Simulation summary

When Na4SiO4 (space group P-1) is calculated with DFT-r2SCAN, the Na rms displacement from equilibrium along a, ⟨u_a²⟩^(1/2), at 298 K is 0.108 Å, the Na rms displacement from equilibrium along b, ⟨u_b²⟩^(1/2), at 298 K is 0.110 Å, the root-mean-square displacement of sodium along the c axis at 298 K is 0.114 Å, the Si rms displacement from equilibrium along a, ⟨u_a²⟩^(1/2), at 298 K is 0.074 Å, the Si rms displacement from equilibrium along b, ⟨u_b²⟩^(1/2), at 298 K is 0.075 Å and the root-mean-square displacement of silicon along the c axis at 298 K is 0.078 Å.
When tetragonal In<sub>4</sub>PdSc<sub>5</sub> (space group P4/mmm, tetragonal) is calculated with DFT-r2SCAN, the principal EFG component V<sub>zz</sub> at the Pd site is 4.10 ×10²¹ V/m², the quadrupole asymmetry parameter for palladium is 0.00, the magnitude of the Pd quadrupole coupling constant is 65.5 MHz and the highest zero-field quadrupole resonance frequency of the Pd nuclei is 19.6 MHz.
Experiment gives MgSeO3·6H2O (R3) a density of 2.09 g/cm³ (hexagonal, 298 K). We ran r2SCAN+rVV10 on rhombohedral MgSeO<sub>3</sub>·6H<sub>2</sub>O (space group R3, rhombohedral) and found that its E_above_hull is 0.0 meV per atom, its cohesive energy per atom is 3.78 eV atom⁻¹ and its density is 2.18 g/cm³.
We ran r2SCAN+U on orthorhombic NbCoBa<sub>4</sub>O<sub>8</sub> (space group Cmmm, orthorhombic) and found that its CBM effective mass is 25.00 m0.
When Pb5SeS4 (space group C2/m) is calculated with r2SCAN+rVV10, the CBM effective mass is 0.18 m0.
When BaSrIr2N2 (space group No. 115) is calculated with DFT-r2SCAN, the free-carrier plasma energy without interband screening is 5.31 eV, the smallest principal Drude plasma energy ħω_p is 1.69 eV, the LSPR quality factor −ε′/ε″ (λ = 633 nm) is 0.52, the solar absorptance at zero transmittance is 44 % and the width of the photon-energy range with hyperbolic dispersion is 0.57 eV.
We ran DFT-r2SCAN on monoclinic ZrCu<sub>2</sub>TeS<sub>2</sub> (space group C2/m, monoclinic) and found that its electron m* (∥ b) is 0.33 m0, its effective mass of electrons normal to the (100) plane is 1.2 m0 and its m<sub>e</sub>* along c is 2.1 m0.
When monoclinic tungsten(IV) oxydichloride (WOCl<sub>2</sub>) (space group C2/m, monoclinic) is calculated with HSE06+D3, the V/N is 18.4 Å^3/atom.
When single-layer MoSi<sub>2</sub>N<sub>4</sub> on a niobium(100) electrode is calculated with r2SCAN+rVV10 with HSE06 band edges (remark: this method failed a lab check: a barrier's change between two contacts, against spectra), the n-type Schottky barrier height is -0.048 eV and the p-type Schottky barrier height is 2.425 eV.
We ran r2SCAN+rVV10 on ordered FrI0.2Br0.8 (space group Immm) and found that its electron DOS effective mass is 0.33 m0, its N<sub>c</sub> at 300 K is 4.8e+18 per cm³, its splitting between the lowest and second-lowest conduction bands is 0.99 eV, its effective mass of a hole (m*<sub>h</sub>) is 1.3 m0, its hole DOS mass m<sub>dh</sub> is 4.8 m0 and its N<sub>V</sub> (300 K) is 2.6e+20 per cm³.
When BaSnO3 (space group Pnma) is calculated with r2SCAN shifted to the HSE06 gap, the optical absorption edge at 1 μm⁻¹ (direct transitions only) is 4.17 eV, the calculated absorption edge offset above E<sub>g</sub> is 0.17 eV, the optical absorption edge at 10 μm⁻¹ (direct transitions only) is 4.92 eV, the direct absorption coefficient at 589 nm is 0.00 per μm and the ideal solar cell efficiency for a 0.5 μm thick absorber with direct absorption only is 0.0 %.
When WMo3S8 (space group P-6m2) is calculated with DFT-HSE06, the calculated min. direct gap is 1.92 eV, the calculated fundamental gap including spin–orbit effects is 1.37 eV and the calculated minimum direct band gap with spin-orbit coupling is 1.65 eV.